Compound; Space group; Functional; Result
CoMnAsO6; P4_2nm, No. 102; PBE; conventional cell volume (Z = 2) 167.4 Å³
chalcopyrite CuAlSe2; I-42d; vdW-DF2; "conventional cell volume (Z = 4) 385.6 Å³; volume per atom 24.10 Å³"
Nb2GeC (niobium germanium carbide); P3m1, No. 156; SevenNet-l3i5 (machine-learned potential); "conventional cell volume 68.53 Å³; number of formula units Z 1; volume per atom 17.13 Å³"
PtCu; Pm-3m, No. 221; r2SCAN; conventional cell volume (Z = 1) 26.83 Å³
Sc2VReC4; P-6m2; r2SCAN; "conventional cell volume 85.68 Å³; number of formula units Z 1; volume per atom 10.71 Å³"
TiMoN2; P3m1, No. 156; PBE; conventional cell volume (Z = 2) 79.63 Å³
Ag2CdSnSeS3; Pc, No. 7; r2SCAN+rVV10; "conventional cell volume 399.7 Å³; number of atoms in the cell 16"
ScTiN; R-3m; r2SCAN; "conventional cell volume (hexagonal axes) 252.7 Å³; number of formula units Z 6"
CaAg2; Imma; r2SCAN; conventional cell volume (Z = 4) 276.1 Å³
phenacite-type trigermanium tetranitride; -; PBE; conventional cell volume (14 atoms) 177.7 Å³
SnOS; P2_13, No. 198; PBE; "conventional cell volume 201.1 Å³; number of atoms in the cell 12; volume per atom 16.76 Å³"
SrPdH2; P4/mbm, No. 127; r2SCAN; "conventional cell volume 111.3 Å³; number of atoms in the cell 8; volume per atom 13.91 Å³"
GdFeBr; P-3m1; r2SCAN+rVV10; "conventional cell volume 144.2 Å³; number of formula units Z 2; volume per atom 24.04 Å³"
LuSbP; C2; PBEsol; "conventional cell volume 524.9 Å³; number of atoms in the cell 24; volume per atom 21.87 Å³"
ScAl2B3N6; P-6m2, No. 187; rVV10; "conventional cell volume 156.4 Å³; number of formula units Z 1"
Nb7Mn; I4/mmm, No. 139; HSEsol; "conventional cell volume (Z = 2) 264.5 Å³; volume per atom 16.53 Å³"